HfSn3O8 in I-42m was studied in PET-MAD-S 1.6 (machine-learned potential), where its unit-cell volume (Z = 2) equals 272.8 Å³.